{"compound": "EuZrS3", "space_group": "Pnma", "system": "151Eu Mössbauer spectrum", "method": "r²SCAN", "Eu Mössbauer isomer shift with respect to EuF3 [mm/s]": -10.6, "eQV_zz(Eu) [mm/s]": -9.69, "main component Vzz of the EFG tensor at Eu [×10²¹ V/m²]": -7.71, "electric field gradient asymmetry η at the europium nucleus": 0.39}
{"compound": "Eu2VMoO6", "space_group": "P-1", "system": "151Eu Mössbauer spectroscopy", "method": "r²SCAN", "Eu Mössbauer isomer shift with respect to EuF3 [mm/s]": -8.4}
{"compound": "EuCo2Ga3", "space_group": "Cmcm", "system": "151Eu Mössbauer spectrum", "method": "r²SCAN", "Eu Mössbauer isomer shift with respect to EuF3 [mm/s]": -9.0, "eQV_zz(Eu) [mm/s]": -14.67, "main component Vzz of the EFG tensor at Eu [×10²¹ V/m²]": -11.7, "electric field gradient asymmetry η at the europium nucleus": 0.02}
{"compound": "EuCd(OH)2Cl2", "space_group": "P3m1", "system": "151Eu Mössbauer spectroscopy", "method": "r²SCAN", "Eu Mössbauer isomer shift with respect to EuF3 [mm/s]": -11.0, "eQV_zz(Eu) [mm/s]": 16.30, "main component Vzz of the EFG tensor at Eu [×10²¹ V/m²]": 13.0, "electric field gradient asymmetry η at the europium nucleus": 0.00}